Within r²SCAN, monoclinic CaSrRb₂F₆ (P2₁/c, No. 14) is found to have a calculated energy gap of 7.28 eV.

rhombohedral GeI₃ (R3̄, No. 148) (fixed GeBr₃ cell) was studied in rev-vdW-DF2, where its calculated energy gap equals 1.06 eV.

Within HSE06, cubic BeCd₃Se₄ (P4̄3m, No. 215) is found to have a calculated energy gap of 2.12 eV.

Within HSE06+D3(BJ), Hf2ZrTe3S2Se (Cm) is found to have a calculated energy gap of 0.00 eV.

orthorhombic GaLiCs₂As₂ (Pmma, No. 51) was studied in HSE06+D3, where its calculated energy gap equals 0.32 eV.

Within BEEF-vdW, monoclinic Ge₃SSe₂ (C2/c, No. 15) is found to have a calculated energy gap of 0.20 eV.

Within HSE06, orthorhombic V₁₀BaO₁₅ (Cmce, No. 64) is found to have a calculated energy gap of 1.85 eV.

BaCaBi2O4I2 (Amm2) was studied in MS-B86bl, where its calculated energy gap equals 3.12 eV.